Computed values

We ran r²SCAN on RuCoHfSc in F-43m and found that its shear modulus is 79.0 GPa, its Young's modulus is 203 GPa, its Poisson's ratio ν is 0.28, its crystal density is 9.88 g/cc, its hydrostatic bulk modulus is 156 GPa and its universal elastic anisotropy (A_U) is 0.04.